DFT results

| Crystal | Symmetry | Case | Method | Remark | Result | experimental value |
|---|---|---|---|---|---|---|
| PtNiCu2 | I4/mmm | Mn_Ni defect, 1 in 8 | r2SCAN+rVV10 | doubtful: it includes the strain energy of another functional's geometry | substitution energy -1.27 eV | - |
| Cs2Ga2As2O | C2/m | - | the study of doping limits (r2SCAN+rVV10, against HSE06's band edges) | - | n-type doping limit below the conduction-band bottom -0.59 eV; p-type doping limit above the valence-band top -0.17 eV | - |
| V6GeSb | Pm-3 | - | r²SCAN | - | states at Fermi level with spin-orbit coupling 1.00 per eV per atom | - |
| Y2AuS | Cmcm | - | r²SCAN | - | reflectance (450 nm) 32 %; reflectance (550 nm) 51 %; reflectance (633 nm) 58 %; reflectance (650 nm) 57 % | - |
| BaSrMgZn | F-43m | - | r²SCAN | - | states at the Fermi level per eV per atom of its element (Ba 5d) 1.23; states at the Fermi level per eV per atom of its element (Sr 4d) 0.83; states at the Fermi level per eV per atom of its element (Zn 3d) 0.005 | - |
| TiW2O6 | P-1 | - | r2SCAN+U | - | shear modulus 74 GPa; Young's modulus 199 GPa | - |
| Nd2O2(CO3) | Cmcm | - | r²SCAN | 4f levels left out | energy above hull 0.0 meV/atom; density 5.81 g/cm³ | Nd2O2(CO3) (P63/mmc): density 5890 kg/m³ |
| SnS2 | Fd-3m | (111) surface, ending in half a plane of Sn over 4 S | r²SCAN | - | outer atoms move out from slab middle (Sn) 0.04 Å | - |
| LiHgPS4 | I-4 | (100) surface | r²SCAN | - | surface ionization energy 6.32 eV | - |
| CsRbCa2Bi2 | P4mm | - | r2SCAN+rVV10 | - | mean on site force constant (Cs) 21 N/m; mean on site force constant (Rb) 15 N/m; mean on site force constant (Ca) 64 N/m; mean on site force constant (Bi) 59 N/m | - |
| MgHfRhIn | P4mm | - | r²SCAN | - | quadrupole coupling size (In) 34.9 MHz; highest NQR line (In) 5.81 MHz | - |
| TiV2 | I4/mmm | - | r²SCAN | With all its spins parallel, the crystal lies 99 meV per spin above this order in r2SCAN, which is far less than in the model. So its spins don't follow the model, and none of these values can be relied on | mean spins with what they induce (V) 2.19 μB | - |